According to PBEsol, SbCrF6 (R-3) (remark: doubtful: two programs disagree under PBEsol) has a mean atomic volume of 15 Å^3/atom.
At the HSE06 level, Au substituting for Cu in CuPbF6 (P-1) (1 in 4) (remark: doubtful: the run may have ended in a false, metastable or unconverged electronic or spin state) shows a net spin magnetic moment per cell of 1.999 μB.
According to HSE06, a neutral Ga vacancy in Mn4ZnGaC2 (P-6m2) (32-atom cell) has a mean density of states in a window of roughly ±0.4 eV centred on E_F of 0.304 states/eV per atom, an electron spin polarization in an energy window around E_F of -9.39 %, a net spin magnetic moment per cell of 45.81 μB and a maximum spin magnetic moment on a single atom of 3.039 μB.
At the r2SCAN level, YNiRuB2 (I-4m2) shows a CIELAB lightness L* of 76, an a* value of -2, a CIE b* of 5 and a C* value in CIELAB color space of 5.
According to r2SCAN, NiRh4Pt4 (I4/mmm) (remark: metallic, and in good metals electrons carry most of the heat) has a K/G of 2.21, a longitudinal wave speed c_L of 4.98 km/s, a transverse sound velocity of 2.65 km/s, an average acoustic velocity of 2.96 km/s, a θ_Debye of 363 K and a lower limit of lattice thermal conductivity of 0.97 W m-1 K-1.
According to r2SCAN, HfNbC2 (P4/mmm) has an intraband plasma frequency of 6.17 eV, an RMS Fermi velocity of 7.73 ×10⁵ m/s, a ρ_0λ product of 10.2 ×10⁻¹⁶ Ω m², a min. plasma freq. of 5.91 eV, an ω_p,max of 6.67 eV and a ρ_0λ along the best axis of 8.95 ×10⁻¹⁶ Ω m².
At the r2SCAN level, Ca8Pt2Sb (C2/m) shows an imaginary part of the interband dielectric function at 3 eV of 6.2 and an imaginary part of the interband dielectric function at 5 eV of 4.5.
According to PBEsol, Sr2TiPbO6 (Fm-3m) has a B_0 of 153 GPa.
At the r²SCAN+rVV10 level, C14H18ClNO2 (P-1) shows an effective mass of electrons of 2.90 m₀.
At the r2SCAN level, CaGe4O9 (C2) (at 600 K) shows a v_median of heat carriers along the axis of smallest κ of 2.5 km/s and a median lifetime of heat-carrying phonons along the direction of lowest thermal conductivity of 4.1 ps.
At the r²SCAN with HSE06 band edges level, the V_Li defect in Li2Mg2(SO4)3 (Pbcn) (remark: further charges may be stable) shows a FWHM at 300 K of the luminescence from electron capture by a centre of charge 0 of 0.88 eV.
According to r²SCAN with HSE06 band edges, As on Y's site in zircon-type YAsO4 (I41/amd) (remark: further charges may be stable) has a FWHM at 300 K of the luminescence from electron capture by a centre of charge +1 of 0.58 eV.
According to r2SCAN, Y4Al4O11 (P1) has a lattice thermal conductivity along the a axis at 300 K from the Boltzmann transport equation with r2SCAN of 9.28 W m-1 K-1, a b-axis κ_l at T = 300 K obtained by solving the BTE with the r²SCAN functional of 7.57 W m-1 K-1, a lattice thermal conductivity κ_L in the c direction at 300 K from the phonon BTE with the r2SCAN functional of 10.41 W m-1 K-1, a phonon mean free path at which the normalized cumulative κ_L reaches 0.5 (BTE with r2SCAN, T = 300 K) of 97.9 nm, a r2SCAN-BTE orientationally averaged lattice thermal conductivity at 300 K in the isotopically pure limit of 9.09 W m-1 K-1 and a four-phonon contribution to the total scattering rate of heat-carrying phonons at 300 K (BTE, r2SCAN) of 2.9 %.
According to r2SCAN, NaNpF4 (I4_1/amd) has a cohesive energy per atom of 5.25 eV/atom, a ρ_calc of 6.35 g/cm3 and a formation energy per atom including spin-orbit coupling of -3.710 eV/atom.
According to r²SCAN with HSE06 band edges, the F_S defect in Ruddlesden–Popper Nd2Ti2O5S2 (growth conditions giving the lowest defect formation energy) (remark: further charges may be stable) has a charge-state +1 formation energy (E_F at the VB maximum) of -1.51 eV.
According to r2SCAN, TaV3Ga2 (C2/m) has a real part of the dielectric function at 633 nm of 4.6 and an optical dielectric constant (imaginary part, 633 nm) of 24.